{"formula": "CsHgScTe3", "sg": "No. 63", "case": "temperature: 300, bands: hse06, carriers: holes, doping: 19", "xc": "AMSET without the carriers' screening of phonons (r²SCAN's bands fitted to HSE06's, with spin-orbit coupling)", "Seebeck coefficient with 10¹⁹ holes per cm³ at 300 K by AMSET [μV/K]": 211, "peak power factor with holes at 300 K by AMSET [μW/(cm K²)]": 2.7, "peak power factor with holes at 300 K by AMSET along the best axis [μW/(cm K²)]": 5.1, "ratio of the best axis's peak power factor with holes at 300 K by AMSET to the worst axis's at that doping": 161.5, "peak figure of merit with holes at 300 K for an assumed lattice": 0.07}